PBEsol run on Fe5Al4Si (P4/mmm) finished: unit cell volume (10 atoms) = 112.2 Å³
SOGGA11 run on Al6AsPS4 (C2/m) finished: volume of the conventional unit cell = 404.9 Å³, number of formula units Z = 2, volume per atom = 16.87 Å³
HSE06 run on V2IrRh5 (I4/mmm) finished: unit cell volume = 212.3 Å³, number of formula units Z = 2
LDA run on YHfN2 (R-3m) finished: cell volume (hexagonal axes) = 148.0 Å³, number of atoms in the cell = 12